| formula | space group | functional | result |
|---|---|---|---|
| orthorhombic Ga7Zn5Ca | Imm2 | DFT-r2SCAN | imaginary part of the interband dielectric function at 0.5 eV 233; imaginary part of the interband dielectric function at 0.75 eV 137; imaginary part of the interband dielectric function at 1 eV 105; imaginary part of the interband dielectric function at 1.25 eV 64; imaginary part of the interband dielectric function at 1.5 eV 44; imaginary part of the interband dielectric function at 2 eV 28 |
| rock-salt ScSe | Fm-3m | DFT-r2SCAN | scattering efficiency per unit path length and solid angle of the strongest Raman peak 0 ×10⁻⁹ per cm per sr; Raman efficiency (total) 0 ×10⁻⁹ per cm per sr |
| Cs3PaNp2Te6 | C2/m | r2SCAN+rVV10 | magnetic moment 0.8 μB/atom |
| Rh2BiSb | P-6m2 | DFT-r2SCAN | Sb 5s orbital occupancy per atom 1.6; DOS-weighted average of E − E_F over occupied Sb 5s states -10.11 eV; Sb 5p orbital occupancy per atom 3.1; DOS-weighted average of E − E_F over occupied Sb 5p states -3.99 eV |